First-principles data

According to r²SCAN, Sc2ZrIr [Cmcm] has a bulk modulus of 84 GPa.

According to r2SCAN+rVV10, NiCoTe2 [Ibam] has a field gradient Vzz (Ni) of 0.67 ×10²¹ V/m², a field gradient's asymmetry (Ni) of 0.73, a quadrupole coupling size (Ni) of 2.64 MHz, a highest NQR line (Ni) of 1.43 MHz, a field gradient Vzz (Co) of -1.70 ×10²¹ V/m² and a field gradient's asymmetry (Co) of 0.96.

At the Boltzmann equation in PET-MAD, on a structure that the potential relaxed and DFT didn't level, CaHf4TiCo4NiSb6 [P3m1] (temperature: 300) shows a share of the lattice thermal conductivity that is tunnelling between modes at 300 K by the Boltzmann equation in a learned potential of 3.09 %, a share of the heat-carrying phonons' scattering that is by four-phonon collisions at 300 K by the Boltzmann equation in a learned potential of 3.3 %, a free path beyond which half of the heat is carried at 300 K by the Boltzmann equation in a learned potential of 41.9 nm, a lattice thermal conductivity along a at 300 K by the Boltzmann equation in a learned potential of 7.01 W/(m K), a lattice thermal conductivity along b at 300 K by the Boltzmann equation in a learned potential of 7.01 W/(m K) and a lattice thermal conductivity along c at 300 K by the Boltzmann equation in a learned potential of 2.60 W/(m K).

At the r2SCAN+rVV10 level, La4SiSe2S [P2/m] shows a resistivity times mean free path along worst axis of 24.6 ×10⁻¹⁶ Ω m².

According to r2SCAN+rVV10, ScSbF6 [Imm2] has a calculated band gap of 5.21 eV.

At the HSE level, the random-alloy phase of Bi2Te1.133Se1.867 [R-3m] shows a gaps to the conduction edge at other points (zone-boundary point k = (0, 0, 1.5)) of 1.02 eV.

At the r2SCAN with hybrid band edges level, amorphous Tm0.7Sc0.3O0.91N0.39 on GaN (remark: a learned potential made the glass; 4f levels left out) shows a hole barrier of -0.559 eV.

According to BEEF-vdW, a (11-20)-oriented surface of MgPtO3 [R3c] (thickness t = 10.3 Å) has a surface electron affinity of 6.21 eV.

At the r2SCAN+U level, Mg6CrVO8 [P4/mmm] shows a states at the Fermi level per eV per atom of its element (Cr 3d) of 0.79, a states at the Fermi level per eV per atom of its element (V 3d) of 0.007 and a states at the Fermi level per eV per atom of its element (O 2p) of 0.024.

At the r2SCAN+rVV10 level, C14H12Cl6Si2 [P-1] shows a formation energy of -0.34 eV/atom.

At the r²SCAN level, BaPd2F11 [I4/mcm] (remark: has imaginary modes) shows a most imaginary phonon frequency of -57 cm-1.

At the r2SCAN+rVV10 level, C11H16Cl2CuN4 [P-1] shows an energy above hull of 184 meV/atom, a cohesive energy of 4.53 eV/atom and a density of 1.77 g/cm³.

At the r²SCAN level, AgCrO4 [P21/c] shows an energy above hull of 92 meV/atom, a cohesive energy of 4.13 eV/atom and a density of 4.43 g/cm³.

According to revTPSS, Ta4AlC3 MAX phase has an elastic constant C33 of 437 GPa, an elastic constant C44 of 153 GPa and an elastic constant C66 of 170 GPa.

According to r2SCAN with HSE06 band edges, a tungsten dopant on a silicon site in 4H-SiC [P63mc] (Wyckoff position 2a at (0, 0, 0), chemical potentials most favourable to the defect) has a formation energy with Fermi level in mid gap of 4.12 eV.

At the r2SCAN+rVV10 level, ZnBeTe2 [P-4m2] shows a calculated least direct gap of 2.39 eV.

According to r²SCAN, LaRuIn [C2/m] has a permittivity at 633 nm (ε1) of 4.4 and a permittivity at 633 nm (ε2) of 18.

According to r²SCAN, Ti3NbMo4 [P4/mmm] has a density of states within about 0.2 eV of the Fermi level of 1.358 states/eV per atom.

According to WC, FeCoSn4 [I422] (remark: doubtful: it includes the strain energy of another functional's geometry) has a formation energy of -0.08 eV/atom.

According to r²SCAN, YBi2O4Cl [P4/mmm] (at 300 K) has a frequency below which heat is carried (50%) of 65 cm-1 and a frequency below which heat is carried (90%) of 297 cm-1.

According to r2SCAN+U, a (001)-oriented surface of Ni3Mo2O8(TeO3) [C2/m] (outermost layer 2 O, subsurface O) has a moment within spheres of topmost atoms (Ni) of 1.67 μB.

At the r2SCAN+U level, MnFe2F6 [P42/mnm] shows a bulk over shear modulus of 3.23, a longitudinal sound speed of 5.97 km/s, a transverse sound speed of 2.79 km/s, a mean sound speed of 3.14 km/s, a Debye temperature of 403 K and a minimum lattice thermal conductivity of 1.2 W/(m K).

According to r2SCAN with HSE06 band edges, a fluorine dopant on a tellurium site in orthorhombic FeTe2 (remark: further charges may be stable) has a unpaired electrons (charge 0) of 3 and a unpaired electrons (charge -2) of 1.

According to r2SCAN+rVV10, CaSnS2F [P4/nmm] has a mean on site force constant (Ca) of 115 N/m, a mean on site force constant (Sn) of 120 N/m, a mean on site force constant (S) of 84 N/m and a mean on site force constant (F) of 100 N/m.

According to r²SCAN, Sc2ZnSe [Cmcm] has a reflectance (450 nm) of 30 %, a reflectance (550 nm) of 38 %, a reflectance (633 nm) of 48 % and a reflectance (650 nm) of 50 %.

According to r²SCAN, Ca2MgPd3 [R-3m] has a shear modulus of 30.4 GPa, a Young's modulus of 80.7 GPa, a Poisson ratio of 0.33, a density of 5.96 g/cm³, a hydrostatic bulk modulus of 77.8 GPa and a universal anisotropy index of 0.88.

At the DFT-LDA level, Cd4Cu [I4/mmm] (on the lattice of Au4Cu) shows a density of states within about 0.2 eV of the Fermi level of 0.319 states/eV per atom.

Experimentally, Ne (solid, Fm-3m) at ambient pressure has a band gap of 21.69 eV (0 K). At the HSE06+D3 level, Ne [P63/mmc] (under 8 GPa) shows a calculated smallest direct gap of 15.98 eV.

At the r2SCAN+rVV10 level, a (331)-oriented surface of Cs2TaCl6 [Fm-3m] (outermost layer 2 Cl, subsurface CsCl) shows a surface energy of 0.20 J/m2.

According to r2SCAN with HSE06 band edges, the calcium vacancy in Ca3HfZr2N6 [C2/m] (Wyckoff position 2a at (0, 0, 0), chemical potentials most favourable to the defect) (remark: further charges may be stable) has a formation energy with Fermi level at valence band top (charge +2) of 3.80 eV, a formation energy with Fermi level at valence band top (charge +1) of 4.57 eV and a formation energy with Fermi level at valence band top (charge -2) of 4.18 eV.

At the GGA-PBEsol level, Ta8MnMo [P-1] (under 10 GPa) shows a lowest optical phonon at the zone centre (negative if imaginary) of 115.5 cm⁻¹.

At the r2SCAN+rVV10 level, RbBaPaS4 [I4mm] shows a calculated least direct gap of 1.75 eV and a calculated band gap with spin-orbit coupling of 1.50 eV.